Simulation summary

| formula | space group | method | result |
|---|---|---|---|
| triclinic Ge2S5 | #2 | r²SCAN+rVV10 | electron density of states mass 1.1 m_e; effective density of conduction states at 300 K 3e+19 per cm³; distance to the next conduction band 0.08 eV; hole mass 13 m_e; hole density of states mass 8.6 m_e; effective density of valence states at 300 K 6.3e+20 per cm³ |
| orthorhombic CsK2MoS4 | #42 | r²SCAN+rVV10 | electron density of states mass 2.1 m_e; effective density of conduction states at 300 K 7.4e+19 per cm³; distance to the next conduction band of its spin 0.04 eV; hole mass 7.4 m_e; hole density of states mass 9.0 m_e; effective density of valence states at 300 K 6.7e+20 per cm³ |
| CeCl2F | C2/c | r²SCAN+U | electron density of states mass 37 m_e; effective density of conduction states at 300 K 5.5e+21 per cm³; distance to the next conduction band of its spin 0.01 eV; hole density of states mass 35 m_e; effective density of valence states at 300 K 5.1e+21 per cm³; distance to the next valence band of its spin 1.85 eV |
| monoclinic CoRhTiSe4 | #8 | r²SCAN | electron density of states mass 1.1 m_e; effective density of conduction states at 300 K 2.8e+19 per cm³; distance to the next conduction band of its spin 0.04 eV; hole mass 0.88 m_e; hole density of states mass 1.0 m_e; effective density of valence states at 300 K 2.7e+19 per cm³ |
| C12H14Cl2 | P21/c | r²SCAN+rVV10 | electron density of states mass 1.5 m_e; effective density of conduction states at 300 K 4.5e+19 per cm³; distance to the next conduction band 0.30 eV; hole mass 5.4 m_e; hole density of states mass 7.4 m_e; effective density of valence states at 300 K 5e+20 per cm³ |
| orthorhombic Li2CoSi2O6 | #43 | r²SCAN+U | electron density of states mass 12 m_e; effective density of conduction states at 300 K 1.1e+21 per cm³; distance to the next conduction band of its spin 0.00 eV; hole density of states mass 19 m_e; effective density of valence states at 300 K 2e+21 per cm³; distance to the next valence band of its spin 0.00 eV |